First-principles data

DFT (r2SCAN) predicts that CdDy5 (Cmmm, No. 65) has a conventional cell volume (12 atoms) of 349.6 Å³.

DFT (r2SCAN) gives Ga2BaNaKO2N2 (P2/m, No. 10) a conventional cell volume (18 atoms) of 270.0 Å³.